DFT results

V2Co2Au (100) surface (space group P4/mbm), 13.6 Å film by HSE06 → work function Φ 4.1 eV
Hf6AlN (11-20) surface (space group R-3), 12.4 Å film by mBEEF → work function Φ 3.7 eV
MnAl5 (10-10) surface (space group P-62m) by r²SCAN → work function Φ 4.0 eV
B2 IrAl (110) surface (space group Pm-3m) by r²SCAN → work function Φ 5.1 eV
TiVRuSn (space group F-43m), (110) surface, 11.1 Å film by LDA → work function Φ 4.6 eV
PtCu4 (121) surface (space group I4/m), terminated by PtCu4 over PtCu4 by r²SCAN → work function Φ 5.0 eV
Zr6AlO (11-20) surface (space group R-3), 8.4 Å film by HISS → work function Φ 3.7 eV
YFe4Si (010) surface (space group Cmmm), terminated by YSi over Fe by r²SCAN → work function Φ 3.1 eV